At the r2SCAN level, tetragonal intermetallic Mg<sub>5</sub>Ag<sub>4</sub>Au (space group P4/mmm, No. 123) shows a σ<sub>abs</sub>/V for a small spherical nanoparticle in water at λ = 400–700 nm of 10 μm²/μm³ and a σ<sub>abs</sub>/V for a small spherical nanoparticle in water at λ = 700–1350 nm of 2.8 μm²/μm³.
According to r2SCAN, tetragonal intermetallic ScAu<sub>2</sub> (space group I4/mmm, No. 139) has a σ<sub>abs</sub>/V for a small spherical nanoparticle in water at λ = 400–700 nm of 15 μm²/μm³ and a σ<sub>abs</sub>/V for a small spherical nanoparticle in water at λ = 700–1350 nm of 6.6 μm²/μm³.
According to r2SCAN, ZrCoNiAl (space group F-43m) has a σ<sub>abs</sub>/V for a small spherical nanoparticle in water at λ = 400–700 nm of 12 μm²/μm³ and a σ<sub>abs</sub>/V for a small spherical nanoparticle in water at λ = 700–1350 nm of 3.4 μm²/μm³.
At the r2SCAN level, Sc2Pt2Sn (space group C2/c) shows a σ<sub>abs</sub>/V for a small spherical nanoparticle in water at λ = 400–700 nm of 16 μm²/μm³ and a σ<sub>abs</sub>/V for a small spherical nanoparticle in water at λ = 700–1350 nm of 5.4 μm²/μm³.
At the r2SCAN level, La3ZrN4 (space group Cmmm) shows a σ<sub>abs</sub>/V for a small spherical nanoparticle in water at λ = 400–700 nm of 9.9 μm²/μm³ and a σ<sub>abs</sub>/V for a small spherical nanoparticle in water at λ = 700–1350 nm of 20 μm²/μm³.
At the r2SCAN level, tetragonal intermetallic Hf<sub>6</sub>MoAl (space group I4/mmm, No. 139) shows a σ<sub>abs</sub>/V for a small spherical nanoparticle in water at λ = 400–700 nm of 14 μm²/μm³ and a σ<sub>abs</sub>/V for a small spherical nanoparticle in water at λ = 700–1350 nm of 4.4 μm²/μm³.
According to r2SCAN, TaNb4W3 (space group Pmna) has a σ<sub>abs</sub>/V for a small spherical nanoparticle in water at λ = 400–700 nm of 12 μm²/μm³ and a σ<sub>abs</sub>/V for a small spherical nanoparticle in water at λ = 700–1350 nm of 4.7 μm²/μm³.
At the r2SCAN level, tetragonal intermetallic Ni<sub>6</sub>AgAl (space group P4/mmm, No. 123) shows a σ<sub>abs</sub>/V for a small spherical nanoparticle in water at λ = 400–700 nm of 19 μm²/μm³ and a σ<sub>abs</sub>/V for a small spherical nanoparticle in water at λ = 700–1350 nm of 3.8 μm²/μm³.
At the r2SCAN level, monoclinic intermetallic MgRh<sub>4</sub>Zn<sub>5</sub> (space group C2/m, No. 12) shows a σ<sub>abs</sub>/V for a small spherical nanoparticle in water at λ = 400–700 nm of 19 μm²/μm³ and a σ<sub>abs</sub>/V for a small spherical nanoparticle in water at λ = 700–1350 nm of 5.1 μm²/μm³.
According to r2SCAN, La7Al (space group Fm-3m) has a σ<sub>abs</sub>/V for a small spherical nanoparticle in water at λ = 400–700 nm of 12 μm²/μm³ and a σ<sub>abs</sub>/V for a small spherical nanoparticle in water at λ = 700–1350 nm of 2.8 μm²/μm³.
At the r2SCAN level, hexagonal MnFeGe (manganese iron germanide) (space group P-62m, No. 189) shows a σ<sub>abs</sub>/V for a small spherical nanoparticle in water at λ = 400–700 nm of 15 μm²/μm³ and a σ<sub>abs</sub>/V for a small spherical nanoparticle in water at λ = 700–1350 nm of 3.7 μm²/μm³.
At the r2SCAN level, cubic intermetallic Sc<sub>5</sub>Zn<sub>24</sub> (space group I-43m, No. 217) shows a σ<sub>abs</sub>/V for a small spherical nanoparticle in water at λ = 400–700 nm of 12 μm²/μm³ and a σ<sub>abs</sub>/V for a small spherical nanoparticle in water at λ = 700–1350 nm of 3.9 μm²/μm³.
According to r2SCAN+rVV10, rhombohedral Cu<sub>3</sub>Pt<sub>3</sub>Te<sub>8</sub> (copper platinum telluride) (space group R-3m, No. 166) has a σ<sub>abs</sub>/V for a small spherical nanoparticle in water at λ = 400–700 nm of 19 μm²/μm³ and a σ<sub>abs</sub>/V for a small spherical nanoparticle in water at λ = 700–1350 nm of 5.6 μm²/μm³.
According to r2SCAN, cubic Pt<sub>2</sub>B (platinum boride) (space group Fm-3m, No. 225) has a σ<sub>abs</sub>/V for a small spherical nanoparticle in water at λ = 400–700 nm of 16 μm²/μm³ and a σ<sub>abs</sub>/V for a small spherical nanoparticle in water at λ = 700–1350 nm of 5.5 μm²/μm³.
According to r2SCAN, orthorhombic Sc<sub>3</sub>GaO (scandium gallium oxide) (space group Cmcm, No. 63) has a σ<sub>abs</sub>/V for a small spherical nanoparticle in water at λ = 400–700 nm of 20 μm²/μm³ and a σ<sub>abs</sub>/V for a small spherical nanoparticle in water at λ = 700–1350 nm of 7.8 μm²/μm³.
According to r2SCAN+rVV10, orthorhombic Sn<sub>3</sub>Te<sub>2</sub>S (space group Immm, No. 71) has a σ<sub>abs</sub>/V for a small spherical nanoparticle in water at λ = 400–700 nm of 9.1 μm²/μm³ and a σ<sub>abs</sub>/V for a small spherical nanoparticle in water at λ = 700–1350 nm of 2.0 μm²/μm³.